DFT results

At the DFT (r2SCAN) level, Au3Sr2 in R-3m shows a unit cell volume (hexagonal axes) of 424.5 Å³ and a number of atoms in the cell of 15.
According to DFT (r2SCAN), FeSr2SbO6 in I4/m has a cell volume (Z = 2) of 249.0 Å³.
According to Stillinger-Weber (force field), Zn3CdS2Te2 in R3m has a unit-cell volume (hexagonal axes) of 599.8 Å³, a number of formula units Z of 3 and a volume per atom of 24.99 Å³.
At the hybrid DFT (HSE06) level, Tl2ScYTe4 in P2/m shows a volume of the conventional unit cell of 266.9 Å³ and a number of formula units Z of 1.
According to r2SCAN+rVV10, LuHSe in P-6m2 has a unit cell volume (3 atoms) of 45.81 Å³ and a volume per atom of 15.27 Å³.
At the rVV10 level, WTaSe4 in P-3m1 shows a unit cell volume (Z = 2) of 266.0 Å³.
At the SevenNet-0 (machine-learned potential) level, Ga3InO6 in Cm shows a unit cell volume of 237.9 Å³ and a number of formula units Z of 2.
At the PET-OMat-S (machine-learned potential) level, GaZnNO in Pmc21 shows a unit cell volume (8 atoms) of 97.12 Å³.
According to r2SCAN+rVV10, NbCdO3Cl in Pnma has a unit-cell volume (Z = 4) of 392.6 Å³.
According to rev-vdW-DF2, Hf4PtSe6Te4 in P3m1 has a unit cell volume (15 atoms) of 394.4 Å³.
According to HSE12, L12 Au3Pt has a unit cell volume of 67.59 Å³, a number of atoms in the cell of 4 and a volume per atom of 16.90 Å³.
At the rVV10 level, mixed-valence perovskite AuCsBr3 shows a unit-cell volume (Z = 4) of 687.8 Å³.
According to DFT (PBE), Al3As2PO12 in C2 has a unit-cell volume (Z = 2) of 515.1 Å³ and a volume per atom of 14.31 Å³.
At the DFT (PBE) level, Heusler SnVCo2 shows a unit cell volume (Z = 4) of 218.1 Å³.
At the DFT (r2SCAN) level, CrVO4-type indium(III) phosphate in Cmcm shows a volume of the unit cell of 291.9 Å³ and a number of atoms in the cell of 24.
At the DFT (r2SCAN) level, ScDyS3 in R32 shows a unit cell volume (hexagonal axes, Z = 6) of 696.3 Å³.